Calculated properties

Pd$_{2}$Cr (Fmmm) | DFT-PBEsol | total magnetic moment: 0.00 μB per formula unit